Nb5Ir (space group C2/m) | HSE06 | unit cell volume (Z = 2) 204.7 Å³ | volume per atom 17.06 Å³
PuCl3 (space group #176) | r2SCAN+U | unit cell volume 204.8 Å³ | number of atoms in the cell 8
Ni2CuIn (space group #123) | PBEsol | unit cell volume 51.02 Å³ | number of formula units Z 1
2H-AgAlO2 | SevenNet-l3i5 (machine-learned potential) | unit cell volume (Z = 2) 91.25 Å³
Mg2ScAg (space group #216) | rev-vdW-DF2 | unit cell volume 324.7 Å³ | number of atoms in the cell 16 | volume per atom 20.29 Å³
GaCu2 (space group #139) | PBE | unit cell volume 79.07 Å³ | number of formula units Z 2
GeAs4Te7 (space group #164) | optB86b-vdW | unit cell volume 332.2 Å³ | number of formula units Z 1 | volume per atom 27.68 Å³
PdIn (space group P63/mmc) | TM | unit cell volume 79.69 Å³ | number of formula units Z 2
Mn4Pd5Ag (space group #47) | r2SCAN | unit cell volume 150.2 Å³ | number of formula units Z 1 | volume per atom 15.02 Å³
ZrNbMo (space group I4mm) | PBEsol | unit cell volume (6 atoms) 108.3 Å³
marcasite FeS2 (space group #58) | PBEsol | unit cell volume 78.07 Å³ | number of formula units Z 2
Ru3ZnGa2 (space group #123) | r2SCAN | unit cell volume 80.78 Å³ | number of formula units Z 1 | volume per atom 13.46 Å³
LaLuSc4Ru2 (space group #8) | r2SCAN | unit cell volume (32 atoms) 731.2 Å³ | volume per atom 22.85 Å³
Cd5S2Te3 (space group #119) | PBEsol+D3(BJ) | unit cell volume 583.6 Å³ | number of atoms in the cell 20
InAl2TiO6 (space group P63/m) | r2SCAN+U | unit cell volume 476.4 Å³ | number of formula units Z 4 | volume per atom 11.91 Å³
Ca2Ag2Zn (space group #12) | HSE06 | unit cell volume 246.5 Å³ | number of atoms in the cell 10
laitakarite (Bi4Se3) (space group #166) | r2SCAN+rVV10 | unit cell volume (hexagonal axes) 643.9 Å³ | number of atoms in the cell 21
BaVF5 (space group C2/c) | r2SCAN+U | unit cell volume 504.6 Å³ | number of formula units Z 4 | volume per atom 18.02 Å³
NbPd4 (space group #87) | PBEsol | unit cell volume 149.2 Å³ | number of atoms in the cell 10 | volume per atom 14.92 Å³
Y6As2Te3Se (space group #12) | r2SCAN+rVV10 | unit cell volume 637.0 Å³ | number of formula units Z 2
Sr2Pt3ZnGa4 (space group #115) | r2SCAN | unit cell volume 198.8 Å³ | number of atoms in the cell 10 | volume per atom 19.88 Å³
vacancy-ordered double perovskite Cs2TiI6 | r2SCAN+rVV10 | unit cell volume (Z = 4) 1490 Å³
Ge2Si (space group P-3m1) | PET-OMAD-S (machine-learned potential) | unit cell volume 130.4 Å³ | number of formula units Z 2
CuPS3 (space group #136) | r2SCAN | unit cell volume (20 atoms) 419.5 Å³ | volume per atom 20.97 Å³
KRuO3 (space group #201) | r2SCAN | unit cell volume (Z = 12) 844.8 Å³
PbTiAs2O8 (space group P-3) | PBEsol | unit cell volume (Z = 1) 161.7 Å³ | volume per atom 13.48 Å³
Bi2ZnB2O7 (space group #32) | AM05 | unit cell volume 584.6 Å³ | number of formula units Z 4 | volume per atom 12.18 Å³
ScPdAuZn (space group #216) | HSE03+SOC | unit cell volume 267.8 Å³ | number of atoms in the cell 16
AsTe2Se6 (space group C2/m) | vdW-DF-cx | unit cell volume 454.0 Å³ | number of formula units Z 2
CuBr3 (space group C2/m) | HSE06+D3(BJ) | unit cell volume (16 atoms) 394.5 Å³
In5Se (space group #123) | r2SCAN | unit cell volume 157.4 Å³ | number of formula units Z 1
CaTiO2S (space group #123) | r2SCAN | unit cell volume 73.81 Å³ | number of formula units Z 1